First-principles data

MgInGaTe$_{4}$ [I$\bar{4}$] by r²SCAN+rVV10 and r²SCAN → Fröhlich polaron constant α of conduction electrons 0.554, electron polaron binding energy E$_{p}$ 13 meV, polaron mass for electrons 0.52 m_e, Fröhlich α (holes) 0.658, stabilisation energy of the hole polaron 16 meV, effective mass of the hole polaron 0.90 m_e
Ga7BN8 [Cm] by DFT-r2SCAN → Fröhlich polaron constant α of conduction electrons 0.524, electron polaron binding energy E$_{p}$ 48 meV, polaron mass for electrons 0.25 m_e, Fröhlich α (holes) 1.33, stabilisation energy of the hole polaron 124 meV, effective mass of the hole polaron 2.2 m_e
KMgBO$_{3}$ [P2$_{1}$3] by DFT-r2SCAN → Fröhlich polaron constant α of conduction electrons 3.07, electron polaron binding energy E$_{p}$ 175 meV, polaron mass for electrons 1.0 m_e, Fröhlich α (holes) 12.4, average longitudinal optical (LO) phonon energy 55 meV
Zn2Ge2As3P [C2] by DFT-r2SCAN → Fröhlich polaron constant α of conduction electrons 0.045, electron polaron binding energy E$_{p}$ 1.6 meV, polaron mass for electrons 0.065 m_e, Fröhlich α (holes) 0.090, stabilisation energy of the hole polaron 3.2 meV, average longitudinal optical (LO) phonon energy 36 meV
SrDy$_{2}$O$_{4}$ [Pnma] by DFT-r2SCAN → Fröhlich polaron constant α of conduction electrons 2.75, electron polaron binding energy E$_{p}$ 176 meV, polaron mass for electrons 1.4 m_e, average longitudinal optical (LO) phonon energy 62 meV
BeSnAsP [Cc] by DFT-r2SCAN → Fröhlich polaron constant α of conduction electrons 0.182, electron polaron binding energy E$_{p}$ 6.5 meV, polaron mass for electrons 0.34 m_e, Fröhlich α (holes) 0.170, stabilisation energy of the hole polaron 6.1 meV
Pb$_{3}$Zr$_{2}$TiO$_{9}$ [Cm] by DFT-r2SCAN → Fröhlich polaron constant α of conduction electrons 3.45, electron polaron binding energy E$_{p}$ 204 meV, Fröhlich α (holes) 2.28, stabilisation energy of the hole polaron 133 meV, effective mass of the hole polaron 1.1 m_e
kyawthuite (bismuth antimonate) [C2/c] by DFT-r2SCAN → Fröhlich polaron constant α of conduction electrons 2.38, electron polaron binding energy E$_{p}$ 144 meV, Fröhlich α (holes) 4.26, stabilisation energy of the hole polaron 266 meV, average longitudinal optical (LO) phonon energy 58 meV